Calculated properties

Ba2MgTeO6 (Fm-3m) (at 300 K) was studied in r²SCAN, where its frequency below which heat is carried in 100 nm grains (50%) equals 85 cm-1 and its frequency below which heat is carried in 100 nm grains (90%) equals 227 cm-1.
Within r²SCAN+U, CaFeSn(PO4)3 (R3c) (temp. 300 K) is found to have a frequency below which heat is carried in 100 nm grains (50%) of 75 cm-1.
Within r²SCAN, YAgHfS4 (Imma) (temp. 300 K) is found to have a frequency below which heat is carried in 100 nm grains (50%) of 41 cm-1 and a frequency below which heat is carried in 100 nm grains (90%) of 170 cm-1.
gamma-lithium tetrathiophosphate (temp. 600 K) was studied in r²SCAN, where its frequency below which heat is carried in 100 nm grains (50%) equals 55 cm-1 and its frequency below which heat is carried in 100 nm grains (90%) equals 140 cm-1.
Au2Ga2Se3S (C2) (temp. 300 K) was studied in r²SCAN, where its frequency below which heat is carried in 100 nm grains (50%) equals 26 cm-1 and its frequency below which heat is carried in 100 nm grains (90%) equals 114 cm-1.
Ga2TeSe4 (I4/m) (temp. 600 K) was studied in r²SCAN+rVV10, where its frequency below which heat is carried in 100 nm grains (50%) equals 47 cm-1 and its frequency below which heat is carried in 100 nm grains (90%) equals 131 cm-1.
Gd4Al4O11 (Pm) (temp. 600 K) was studied in r²SCAN, where its frequency below which heat is carried in 100 nm grains (50%) equals 74 cm-1 and its frequency below which heat is carried in 100 nm grains (90%) equals 463 cm-1.
rock-salt lead monotelluride (temp. 300 K) was studied in r²SCAN+rVV10, where its frequency below which heat is carried in 100 nm grains (50%) equals 44 cm-1 and its frequency below which heat is carried in 100 nm grains (90%) equals 87 cm-1.
CsNdO2 (P63/mmc) (temp. 300 K) was studied in r²SCAN, where its frequency below which heat is carried in 100 nm grains (50%) equals 80 cm-1 and its frequency below which heat is carried in 100 nm grains (90%) equals 164 cm-1.
Within r²SCAN+U, Ca2MnTiO6 (P21/c) (at 300 K) is found to have a frequency below which heat is carried in 100 nm grains (50%) of 115 cm-1 and a frequency below which heat is carried in 100 nm grains (90%) of 348 cm-1.
CdZnSi2P4 (I-4) (temp. 600 K) was studied in r²SCAN, where its frequency below which heat is carried in 100 nm grains (50%) equals 60 cm-1 and its frequency below which heat is carried in 100 nm grains (90%) equals 193 cm-1.
Cd2SnSiP4 (I-4) (temp. 300 K) was studied in r²SCAN, where its frequency below which heat is carried in 100 nm grains (50%) equals 51 cm-1 and its frequency below which heat is carried in 100 nm grains (90%) equals 103 cm-1.
Mg2BN2Br (C2/c) (at 600 K) was studied in r²SCAN, where its frequency below which heat is carried in 100 nm grains (50%) equals 110 cm-1 and its frequency below which heat is carried in 100 nm grains (90%) equals 387 cm-1.
BiCuO3 (Pnma) (temp. 600 K) was studied in r²SCAN, where its frequency below which heat is carried in 100 nm grains (50%) equals 53 cm-1 and its frequency below which heat is carried in 100 nm grains (90%) equals 302 cm-1.
Within r²SCAN+U, ilmenite-type manganese metastannate (R-3) (temp. 600 K) is found to have a frequency below which heat is carried in 100 nm grains (50%) of 79 cm-1 and a frequency below which heat is carried in 100 nm grains (90%) of 215 cm-1.
Within r²SCAN+U, MgNiSnO4 (Imma) (temp. 600 K) is found to have a frequency below which heat is carried in 100 nm grains (50%) of 92 cm-1 and a frequency below which heat is carried in 100 nm grains (90%) of 259 cm-1.
La4O4SeS2 (Amm2) (temp. 600 K) was studied in r²SCAN, where its frequency below which heat is carried in 100 nm grains (50%) equals 69 cm-1 and its frequency below which heat is carried in 100 nm grains (90%) equals 279 cm-1.
Within r²SCAN, Ca3La3(BO3)5 (P63mc) (temp. 600 K) is found to have a frequency below which heat is carried in 100 nm grains (50%) of 50 cm-1 and a frequency below which heat is carried in 100 nm grains (90%) of 254 cm-1.
CaY2O4 (Cmcm) (temp. 300 K) was studied in r²SCAN, where its frequency below which heat is carried in 100 nm grains (50%) equals 119 cm-1 and its frequency below which heat is carried in 100 nm grains (90%) equals 273 cm-1.
Within r²SCAN+U, CrVAsO6 (P42nm) (at 600 K) is found to have a frequency below which heat is carried in 100 nm grains (50%) of 135 cm-1 and a frequency below which heat is carried in 100 nm grains (90%) of 335 cm-1.
Within r²SCAN+U, SrCr2SnO6 (R3) (temp. 600 K) is found to have a frequency below which heat is carried in 100 nm grains (50%) of 75 cm-1 and a frequency below which heat is carried in 100 nm grains (90%) of 216 cm-1.
Within r²SCAN, palladseite (Pd17Se15) (temp. 300 K) is found to have a frequency below which heat is carried in 100 nm grains (50%) of 35 cm-1 and a frequency below which heat is carried in 100 nm grains (90%) of 114 cm-1.
Sr3YIrO6 (R-3c) (temp. 300 K) was studied in r²SCAN, where its frequency below which heat is carried in 100 nm grains (50%) equals 82 cm-1 and its frequency below which heat is carried in 100 nm grains (90%) equals 187 cm-1.
Zn3Ga2Se6 (R3) (temp. 300 K) was studied in r²SCAN, where its frequency below which heat is carried in 100 nm grains (50%) equals 45 cm-1 and its frequency below which heat is carried in 100 nm grains (90%) equals 81 cm-1.
Within r²SCAN+rVV10, Ba2Ca2BiPO (I4mm) (temp. 300 K) is found to have a frequency below which heat is carried in 100 nm grains (50%) of 58 cm-1 and a frequency below which heat is carried in 100 nm grains (90%) of 220 cm-1.
Ba2SiO2S2 (P21/m) (temp. 600 K) was studied in r²SCAN, where its frequency below which heat is carried in 100 nm grains (50%) equals 46 cm-1 and its frequency below which heat is carried in 100 nm grains (90%) equals 186 cm-1.
MnZr(BO3)2 (R-3) (temp. 600 K) was studied in r²SCAN+U, where its frequency below which heat is carried in 100 nm grains (50%) equals 104 cm-1 and its frequency below which heat is carried in 100 nm grains (90%) equals 336 cm-1.
La6MnSn2S14 (P3) (temp. 600 K) was studied in r²SCAN, where its frequency below which heat is carried in 100 nm grains (50%) equals 35 cm-1 and its frequency below which heat is carried in 100 nm grains (90%) equals 70 cm-1.
Within r²SCAN, Li4Al3Ge3O12I sodalite (temp. 600 K) is found to have a frequency below which heat is carried in 100 nm grains (50%) of 72 cm-1 and a frequency below which heat is carried in 100 nm grains (90%) of 162 cm-1.
ZnCo2O4 (Fd-3m) (at 600 K) was studied in r²SCAN+U, where its frequency below which heat is carried in 100 nm grains (50%) equals 129 cm-1 and its frequency below which heat is carried in 100 nm grains (90%) equals 338 cm-1.
Na2Cu2ZrS4 (C2/m) (temp. 300 K) was studied in r²SCAN, where its frequency below which heat is carried in 100 nm grains (50%) equals 55 cm-1 and its frequency below which heat is carried in 100 nm grains (90%) equals 179 cm-1.
Within r²SCAN+rVV10, Sr2CuO2Br2 (I4/mmm) (temp. 600 K) is found to have a frequency below which heat is carried in 100 nm grains (50%) of 76 cm-1 and a frequency below which heat is carried in 100 nm grains (90%) of 255 cm-1.